Computed values

According to r²SCAN+rVV10, CsNaTcBr6 (P-31c) has a hole mass (in the ab plane) of 9.9 m_e and a hole mass (along c) of 12 m_e.

At the HSE level, $\mathrm{Ge_{Ga}}$ in a-O$_{60}$Ga$_{40}$ (site average) (remark: this method failed its lab check; a learned potential made the glass) shows a transition level above valence band (0/-1) of 3.18 eV, a transition level below conduction band (0/-1) of 0.57 eV, a transition level above valence band (+1/-1) of 3.61 eV and a transition level below conduction band (+1/-1) of 0.13 eV.

At the r²SCAN+rVV10 level, orthorhombic MgHg$_3$O$_4$ (Pmc2$_1$, no. 26) shows a calculated band gap of 0.97 eV.

At the r²SCAN level, tetragonal Sr$_2$CuO$_2$(CO$_3$) (I4/m, no. 87) shows a mean Bader basin volume (Sr) of 16.4 Å³, a mean Bader basin volume (Cu) of 10.1 Å³, a mean Bader basin volume (C) of 2.9 Å³ and a mean Bader basin volume (O) of 13.7 Å³.

According to r²SCAN+rVV10, Cu$_2$ZnGeSe$_4$(101)/ThO$_2$(110) has a work of separation of 0.917 J/m², a shortest distance across of 1.77 Å and an interface dipole of 2.04 eV.

At the GGA-PBEsol level, orthorhombic TiCo$_2$CuAlGa (Pmc2$_1$, no. 26) (2/2 superlattice) shows a calculated band gap of 0.00 eV.

According to r²SCAN+rVV10, monoclinic C$_3$H$_4$N$_4$Na$_2$O$_7$ (C2/c, no. 15) has a bulk modulus of 31 GPa.

According to r²SCAN, Ruddlesden-Popper Sr$_3$Fe$_2$O$_7$ has a least plasma energy over polarisations of 0.50 eV, a ratio of the second-greatest to the greatest of the three principal plasma energies of 1, a share of sunlight that a flat surface absorbs of 66 %, a transmittance of daylight through a film 10 nm thick of 48 %, a plasmonic quality −ε1/ε2 at 633 nm of 0.00 and a reflectance at 633 nm of 25 %.